Simulation summary

At the r2SCAN level, VNa$_2$KO$_4$ (space group I$\bar{4}$2m, tetragonal) shows a cell volume (Z = 2) of 238.7 Å³ and a volume per atom of 14.92 Å³.

According to BEEF-vdW, InB$_2$P$_2$Sb (space group P3m1, trigonal) has a unit cell volume of 112.4 Å³ and a number of formula units Z of 1.